DFT results

ecandrewsite (zinc metatitanate) by G0W0 from r2SCAN, with spin-orbit coupling where it matters, averaged at 300 K, over all directions => mean effective mass of conduction electrons from one-shot GW 3.54 m₀